Compound, Space group, System, Theory, Remark, Result
Bi₃In₅S₁₂, C2/m, "Sn_In, 4i Wyckoff site with reduced coordinates (0.4, 0, 0.01)", HSE06, -, transition level ε(-/+) measured from the VBM 1.58 eV; transition level ε(-/+) measured down from the CBM 0.50 eV
M'-YTaO₄, -, Y_Ta, r2SCAN with HSE06 band edges, further charges may be stable, transition level ε(2-/-) measured from the VBM 1.68 eV; transition level ε(2-/-) measured down from the CBM 4.00 eV
Ca5Si2N6, C2/m, "S on N's site, site 4i at 0.36 0 0.07", HSE06, -, transition level ε(-/+) measured from the VBM 2.50 eV; transition level ε(-/+) measured down from the CBM 1.22 eV
anti-CdCl2-type Cs₂O, -, N_O, r2SCAN+rVV10 with HSE06 band edges, -, transition level ε(0/2+) measured from the VBM 1.25 eV; transition level ε(0/2+) measured down from the CBM 1.02 eV
a-O₄₅.₄₅Si₃₆.₃₆N₁₈.₁₈, -, "Cu_Si, mean value for the sites sampled", HSE06, this method failed its lab check in oxides; a learned potential made the glass; HSE06 spreads holes too much in silica, transition level ε(2-/-) measured from the VBM 2.24 eV; transition level ε(2-/-) measured down from the CBM 3.22 eV
Ga₅As₃Se₃, Pmm2, "V_Se, Wyckoff site 1b, x = 0, y = 0.5, z = 0.76", DD-RSH-CAM, -, transition level ε(0/2+) measured from the VBM 0.12 eV; transition level ε(0/2+) measured down from the CBM 1.58 eV; transition level ε(-/0) measured from the VBM 1.40 eV; transition level ε(-/0) measured down from the CBM 0.29 eV
Li4SrP2, R-3m, interstitial Li, HSE06, -, transition level ε(0/+) measured from the VBM 1.62 eV; transition level ε(0/+) measured down from the CBM 0.03 eV
Bi₂S₆O₂₁, P-1, "Cl_O, 2i Wyckoff site with reduced coordinates (0.23, 0.7, 0.03)", HSE06, -, transition level ε(-/+) measured from the VBM 3.25 eV; transition level ε(-/+) measured down from the CBM 2.77 eV
Hg₃CdS₄, Pmn2₁, "S_Hg, Wyckoff site 4b, x = 0.25, y = 0.33, z = 0.5", HSE06, further charges may be stable, transition level ε(+/2+) measured from the VBM 0.25 eV; transition level ε(+/2+) measured down from the CBM 0.64 eV; transition level ε(0/+) measured from the VBM 0.60 eV; transition level ε(0/+) measured down from the CBM 0.29 eV
Na5Pr4Si4O16F, I-4, Zr on Pr's site, r2SCAN with HSE06 band edges, further charges may be stable; 4f levels left out, transition level ε(0/+) measured from the VBM 5.31 eV; transition level ε(0/+) measured down from the CBM 0.93 eV
rutile GeO₂, -, F_O-N_O, HSE06, F_O–N_O(+4) may not be converged, transition level ε(+/4+) measured from the VBM 0.15 eV; transition level ε(+/4+) measured down from the CBM 3.59 eV
HgGa₄P₄Se, R3m, La_Hg, HSE06, -, transition level ε(-/+) measured from the VBM 1.49 eV; transition level ε(-/+) measured down from the CBM 0.14 eV